First-principles data

When the O self-interstitial (O_i) in triclinic Li2O4Rb2Si in P-1, #2 is calculated with r²SCAN with HSE06 band edges, the 0–0 transition energy for hole capture starting from charge state -1 is 3.36 eV and the Franck–Condon relaxation energy on hole trapping by the -1 charge state is 2.58 eV.
When F at the O position (F_O) in orthorhombic BBaO4Sb in Pnma, #62 (on the 4c site with fractional coordinates (0.41, 0.25, 0.58)) is calculated with r²SCAN with HSE06 band edges, the 0–0 transition energy for hole capture starting from charge state -1 is 2.95 eV, the Franck–Condon relaxation energy on hole trapping by the -1 charge state is 1.43 eV, the mean phonon energy ħω for hole capture at q = -1 is 43 meV, the lower bound on the Huang–Rhys factor S for hole capture in charge state -1 is 33.4, the classical barrier for nonradiative hole capture in charge state -1 is 0.41 eV and the PL band maximum ħω_max for radiative capture of a VBM hole in charge state -1 is 1.52 eV.
We ran r²SCAN with HSE06 band edges on Se at the P position (Se_P) in orthorhombic NaP (sodium monophosphide) in P2_12_12_1, #19 (on the 4a site, fractional coordinates 0.15, 0.18, 0.12) and found that its zero-phonon energy for electron capture at a centre of charge +1 is 0.86 eV, its E_rel (e⁻ capture at q = +1) is 0.73 eV, its ⟨ħω⟩ (e⁻ capture, initial q = +1) is 20 meV, its lower limit of the Huang-Rhys parameter for electron capture at q = +1 is 36.0 and its classical nonradiative multiphonon (NMP) barrier for electron capture in charge state +1 is 0.01 eV.
We ran r²SCAN with HSE06 band edges on antisite Se on the Si sublattice (Se_Si) in tetragonal La4O7Se3Si2 in I4_1/amd, #141 and found that its 0–0 transition energy for hole capture starting from charge state -4 is 1.79 eV, its Franck–Condon relaxation energy on hole trapping by the -4 charge state is 0.85 eV, its PL band maximum ħω_max for radiative capture of a VBM hole in charge state -4 is 0.94 eV and its emission FWHM at 300 K for hole capture in charge state -4 is 0.51 eV.
When Cl on O's site in Ag2Zr(SeO3)2F2 in Cmce (site 8f at 0 0.24 0.92) is calculated with r²SCAN with HSE06 band edges, the 0–0 transition energy for hole capture starting from charge state -1 is 2.11 eV, the Franck–Condon relaxation energy on hole trapping by the -1 charge state is 0.79 eV, the mean phonon energy ħω for hole capture at q = -1 is 60 meV, the classical barrier for nonradiative hole capture in charge state -1 is 0.55 eV, the PL band maximum ħω_max for radiative capture of a VBM hole in charge state -1 is 1.32 eV and the emission FWHM at 300 K for hole capture in charge state -1 is 0.56 eV.
We ran r²SCAN with HSE06 band edges on Li at the Mg position (Li_Mg) in B3 magnesium sulphide and found that its zero-phonon energy for electron capture at a centre of charge 0 is 3.05 eV, its E_rel (e⁻ capture at q = 0) is 0.88 eV, its ⟨ħω⟩ (e⁻ capture, initial q = 0) is 32 meV, its lower limit of the Huang-Rhys parameter for electron capture at q = 0 is 27.2, its classical nonradiative multiphonon (NMP) barrier for electron capture in charge state 0 is 1.34 eV and its PL peak position for radiative electron capture by the 0 charge state is 2.17 eV.
We ran r²SCAN with HSE06 band edges on O on Cl's site in DyMoO4Cl in C2/m and found that its 0–0 transition energy for hole capture starting from charge state -1 is 1.93 eV and its classical barrier for nonradiative hole capture in charge state -1 is 0.07 eV.
When a vacancy on the Mg sublattice (V_Mg) in orthorhombic MgO2Zn in Pmc2_1, #26 is calculated with r²SCAN with HSE06 band edges, the zero-phonon energy for electron capture at a centre of charge -1 is 1.58 eV, the E_rel (e⁻ capture at q = -1) is 0.75 eV, the ⟨ħω⟩ (e⁻ capture, initial q = -1) is 57 meV, the lower limit of the Huang-Rhys parameter for electron capture at q = -1 is 13.3, the classical nonradiative multiphonon (NMP) barrier for electron capture in charge state -1 is 0.23 eV and the PL peak position for radiative electron capture by the -1 charge state is 0.83 eV.
We ran r²SCAN with HSE06 band edges on a vacancy on the B sublattice (V_B) in orthorhombic B5Lu3O12 in Pmna, #53 (Wyckoff site 8i, x = 0.2, y = 0.47, z = 0.85) (remark: further charges may be stable) and found that its zero-phonon energy for electron capture at a centre of charge -2 is 4.49 eV, its E_rel (e⁻ capture at q = -2) is 1.02 eV, its ⟨ħω⟩ (e⁻ capture, initial q = -2) is 71 meV, its lower limit of the Huang-Rhys parameter for electron capture at q = -2 is 14.3, its classical nonradiative multiphonon (NMP) barrier for electron capture in charge state -2 is 2.94 eV and its PL peak position for radiative electron capture by the -2 charge state is 3.47 eV.
When Zr on Ac's site in AcCl3 in P63/m is calculated with r²SCAN+rVV10 with HSE06 band edges, the 0–0 transition energy for hole capture starting from charge state 0 is 3.47 eV, the Franck–Condon relaxation energy on hole trapping by the 0 charge state is 0.81 eV, the mean phonon energy ħω for hole capture at q = 0 is 25 meV, the lower bound on the Huang–Rhys factor S for hole capture in charge state 0 is 32.9, the classical barrier for nonradiative hole capture in charge state 0 is 2.16 eV and the PL band maximum ħω_max for radiative capture of a VBM hole in charge state 0 is 2.65 eV.
When Er at the As position (Er_As) in orthorhombic Al2As2Ga2O9 in Pbam, #55 is calculated with r²SCAN with HSE06 band edges, the 0–0 transition energy for hole capture starting from charge state -2 is 4.02 eV, the Franck–Condon relaxation energy on hole trapping by the -2 charge state is 1.56 eV, the mean phonon energy ħω for hole capture at q = -2 is 45 meV, the lower bound on the Huang–Rhys factor S for hole capture in charge state -2 is 34.8, the classical barrier for nonradiative hole capture in charge state -2 is 0.97 eV and the PL band maximum ħω_max for radiative capture of a VBM hole in charge state -2 is 2.46 eV.
When Sm at the Bi position (Sm_Bi) in hexagonal Bi2O9Si3 in P6_3/m, #176 is calculated with r²SCAN with HSE06 band edges, the zero-phonon energy for electron capture at a centre of charge +1 is 4.58 eV, the E_rel (e⁻ capture at q = +1) is 1.30 eV, the ⟨ħω⟩ (e⁻ capture, initial q = +1) is 66 meV, the lower limit of the Huang-Rhys parameter for electron capture at q = +1 is 19.9, the classical nonradiative multiphonon (NMP) barrier for electron capture in charge state +1 is 2.06 eV and the PL peak position for radiative electron capture by the +1 charge state is 3.28 eV.
We ran r²SCAN+rVV10 with HSE06 band edges on Li at the Zn position (Li_Zn) in orthorhombic Zn(NH3)CO3 in Pna2_1, #33 (remark: further charges may be stable) and found that its zero-phonon energy for electron capture at a centre of charge 0 is 3.64 eV, its E_rel (e⁻ capture at q = 0) is 1.53 eV, its ⟨ħω⟩ (e⁻ capture, initial q = 0) is 107 meV, its classical nonradiative multiphonon (NMP) barrier for electron capture in charge state 0 is 0.73 eV, its PL peak position for radiative electron capture by the 0 charge state is 2.11 eV and its spectral width of the emission at T = 300 K (e⁻ capture, initial q = 0) is 0.97 eV.
When Cl at the S position (Cl_S) in rhombohedral PtS2 (platinum(IV) sulfide) in R-3m, #166 is calculated with r²SCAN+rVV10 with HSE06 band edges, the 0–0 transition energy for hole capture starting from charge state 0 is 1.30 eV, the Franck–Condon relaxation energy on hole trapping by the 0 charge state is 0.46 eV, the mean phonon energy ħω for hole capture at q = 0 is 25 meV, the lower bound on the Huang–Rhys factor S for hole capture in charge state 0 is 18.4, the classical barrier for nonradiative hole capture in charge state 0 is 0.38 eV and the PL band maximum ħω_max for radiative capture of a VBM hole in charge state 0 is 0.84 eV.
When the Te self-interstitial (Te_i) in sulvanite Cu3NbTe4 is calculated with r²SCAN+rVV10 with HSE06 band edges (remark: further charges may be stable), the zero-phonon energy for electron capture at a centre of charge +1 is 0.99 eV, the E_rel (e⁻ capture at q = +1) is 0.21 eV, the ⟨ħω⟩ (e⁻ capture, initial q = +1) is 11 meV, the classical nonradiative multiphonon (NMP) barrier for electron capture in charge state +1 is 0.73 eV, the PL peak position for radiative electron capture by the +1 charge state is 0.78 eV and the spectral width of the emission at T = 300 K (e⁻ capture, initial q = +1) is 0.25 eV.
When F on S's site in LiAg2PS4 in I-42m is calculated with r²SCAN with HSE06 band edges, the 0–0 transition energy for hole capture starting from charge state 0 is 1.55 eV and the Franck–Condon relaxation energy on hole trapping by the 0 charge state is 1.31 eV.
When Cr at the Sn position (Cr_Sn) in chalcopyrite BeP2Sn is calculated with r²SCAN with HSE06 band edges (remark: further charges may be stable), the 0–0 transition energy for hole capture starting from charge state -1 is 0.89 eV, the Franck–Condon relaxation energy on hole trapping by the -1 charge state is 0.19 eV, the mean phonon energy ħω for hole capture at q = -1 is 34 meV, the lower bound on the Huang–Rhys factor S for hole capture in charge state -1 is 5.7, the classical barrier for nonradiative hole capture in charge state -1 is 0.63 eV and the PL band maximum ħω_max for radiative capture of a VBM hole in charge state -1 is 0.70 eV.
We ran r²SCAN with HSE06 band edges on a vacancy on the O sublattice (V_O) in cristobalite-like boron phosphate (remark: further charges may be stable) and found that its zero-phonon energy for electron capture at a centre of charge +1 is 6.69 eV, its E_rel (e⁻ capture at q = +1) is 2.64 eV, its ⟨ħω⟩ (e⁻ capture, initial q = +1) is 84 meV, its lower limit of the Huang-Rhys parameter for electron capture at q = +1 is 31.4, its classical nonradiative multiphonon (NMP) barrier for electron capture in charge state +1 is 1.55 eV and its PL peak position for radiative electron capture by the +1 charge state is 4.05 eV.
We ran r²SCAN with HSE06 band edges on C at the O position (C_O) in low-temperature monoclinic bismuth(III) phosphate (Wyck. 4e, frac. coords [0.35, 0.6, 0.04]) (remark: further charges may be stable) and found that its 0–0 transition energy for hole capture starting from charge state -1 is 2.74 eV, its Franck–Condon relaxation energy on hole trapping by the -1 charge state is 1.95 eV, its mean phonon energy ħω for hole capture at q = -1 is 32 meV, its lower bound on the Huang–Rhys factor S for hole capture in charge state -1 is 61.4 and its classical barrier for nonradiative hole capture in charge state -1 is 0.08 eV.
When C at the O position (C_O) in LiNbO3-type lithium tantalate is calculated with r²SCAN with HSE06 band edges (remark: further charges may be stable), the 0–0 transition energy for hole capture starting from charge state -2 is 3.39 eV.
We ran r²SCAN with HSE06 band edges on the Y self-interstitial (Y_i) in trigonal YF3 (yttrium trifluoride) in P-3c1, #165 and found that its 0–0 transition energy for hole capture starting from charge state +2 is 6.94 eV, its Franck–Condon relaxation energy on hole trapping by the +2 charge state is 1.37 eV, its mean phonon energy ħω for hole capture at q = +2 is 50 meV, its lower bound on the Huang–Rhys factor S for hole capture in charge state +2 is 27.6 and its PL band maximum ħω_max for radiative capture of a VBM hole in charge state +2 is 5.57 eV.
We ran r²SCAN with HSE06 band edges on S on Al's site in chalcopyrite AgAlS2 in I-42d and found that its zero-phonon energy for electron capture at a centre of charge 0 is 1.72 eV, its E_rel (e⁻ capture at q = 0) is 0.26 eV, its ⟨ħω⟩ (e⁻ capture, initial q = 0) is 33 meV, its PL peak position for radiative electron capture by the 0 charge state is 1.46 eV and its spectral width of the emission at T = 300 K (e⁻ capture, initial q = 0) is 0.29 eV.
When a vacancy on the Te sublattice (V_Te) in orthorhombic Cd4STe3 in Pmn2_1, #31 (on the 2a site, fractional coordinates 0, 0.16, 0.62) is calculated with r²SCAN+rVV10 with HSE06 band edges (remark: further charges may be stable), the zero-phonon energy for electron capture at a centre of charge +1 is 1.22 eV, the E_rel (e⁻ capture at q = +1) is 0.70 eV, the ⟨ħω⟩ (e⁻ capture, initial q = +1) is 12 meV, the lower limit of the Huang-Rhys parameter for electron capture at q = +1 is 59.0, the classical nonradiative multiphonon (NMP) barrier for electron capture in charge state +1 is 0.10 eV and the PL peak position for radiative electron capture by the +1 charge state is 0.52 eV.
We ran r²SCAN+rVV10 with HSE06 band edges on a vacancy on the Se sublattice (V_Se) in orthorhombic Ba4S3Se in Cmmm, #65 (remark: further charges may be stable) and found that its 0–0 transition energy for hole capture starting from charge state +1 is 1.60 eV and its mean phonon energy ħω for hole capture at q = +1 is 18 meV.
When Zr at the Y position (Zr_Y) in tetragonal BiO8P2Y in I-4m2, #119 is calculated with r²SCAN with HSE06 band edges, the 0–0 transition energy for hole capture starting from charge state 0 is 4.47 eV, the Franck–Condon relaxation energy on hole trapping by the 0 charge state is 1.09 eV, the mean phonon energy ħω for hole capture at q = 0 is 83 meV, the lower bound on the Huang–Rhys factor S for hole capture in charge state 0 is 13.2, the classical barrier for nonradiative hole capture in charge state 0 is 2.61 eV and the PL band maximum ħω_max for radiative capture of a VBM hole in charge state 0 is 3.38 eV.
When a vacancy on the La sublattice (V_La) in tetragonal SrLaGaO4 (strontium lanthanum gallate) in I4mm, #107 is calculated with r²SCAN with HSE06 band edges, the zero-phonon energy for electron capture at a centre of charge -2 is 3.15 eV, the E_rel (e⁻ capture at q = -2) is 1.20 eV, the ⟨ħω⟩ (e⁻ capture, initial q = -2) is 45 meV, the lower limit of the Huang-Rhys parameter for electron capture at q = -2 is 26.4, the classical nonradiative multiphonon (NMP) barrier for electron capture in charge state -2 is 0.79 eV and the PL peak position for radiative electron capture by the -2 charge state is 1.95 eV.
We ran r²SCAN with HSE06 band edges on a vacancy on the Ti sublattice (V_Ti) in monoclinic Pt2SiSnTi2 in Pm, #6 (1b position, fractional coordinates 0.63, 0.5, 0.88) and found that its 0–0 transition energy for hole capture starting from charge state -4 is 0.77 eV, its Franck–Condon relaxation energy on hole trapping by the -4 charge state is 0.03 eV, its PL band maximum ħω_max for radiative capture of a VBM hole in charge state -4 is 0.73 eV and its emission FWHM at 300 K for hole capture in charge state -4 is 0.10 eV.
When Mn on Sn's site in ilmenite-type MgSnO3 in R-3 is calculated with r²SCAN with HSE06 band edges, the zero-phonon energy for electron capture at a centre of charge +1 is 3.61 eV, the E_rel (e⁻ capture at q = +1) is 0.77 eV, the ⟨ħω⟩ (e⁻ capture, initial q = +1) is 68 meV, the lower limit of the Huang-Rhys parameter for electron capture at q = +1 is 11.4, the classical nonradiative multiphonon (NMP) barrier for electron capture in charge state +1 is 2.61 eV and the PL peak position for radiative electron capture by the +1 charge state is 2.84 eV.
When a vacancy on the Ga sublattice (V_Ga) in cubic GaIn3P4 in P-43m, #215 is calculated with r²SCAN with HSE06 band edges, the 0–0 transition energy for hole capture starting from charge state -3 is 0.91 eV, the Franck–Condon relaxation energy on hole trapping by the -3 charge state is 0.14 eV, the mean phonon energy ħω for hole capture at q = -3 is 19 meV and the PL band maximum ħω_max for radiative capture of a VBM hole in charge state -3 is 0.77 eV.
When Cl at the O position (Cl_O) in hexagonal perovskite barium nickelate is calculated with r²SCAN with HSE06 band edges (remark: further charges may be stable), the 0–0 transition energy for hole capture starting from charge state 0 is 1.97 eV, the Franck–Condon relaxation energy on hole trapping by the 0 charge state is 0.58 eV, the mean phonon energy ħω for hole capture at q = 0 is 57 meV, the lower bound on the Huang–Rhys factor S for hole capture in charge state 0 is 10.2, the classical barrier for nonradiative hole capture in charge state 0 is 0.83 eV and the PL band maximum ħω_max for radiative capture of a VBM hole in charge state 0 is 1.39 eV.
When interstitial Sr in SrSiO3 in P-1 is calculated with r²SCAN with HSE06 band edges (remark: further charges may be stable), the 0–0 transition energy for hole capture starting from charge state +1 is 4.73 eV, the Franck–Condon relaxation energy on hole trapping by the +1 charge state is 1.15 eV, the mean phonon energy ħω for hole capture at q = +1 is 45 meV, the classical barrier for nonradiative hole capture in charge state +1 is 2.79 eV, the PL band maximum ħω_max for radiative capture of a VBM hole in charge state +1 is 3.58 eV and the emission FWHM at 300 K for hole capture in charge state +1 is 0.64 eV.
When N on O's site in Ga3AlO6 in R-3 (site 18f at 0.0 0.3 0.38) is calculated with r²SCAN with HSE06 band edges (remark: further charges may be stable), the zero-phonon energy for electron capture at a centre of charge 0 is 2.90 eV, the E_rel (e⁻ capture at q = 0) is 1.18 eV, the ⟨ħω⟩ (e⁻ capture, initial q = 0) is 63 meV, the lower limit of the Huang-Rhys parameter for electron capture at q = 0 is 18.9 and the PL peak position for radiative electron capture by the 0 charge state is 1.72 eV.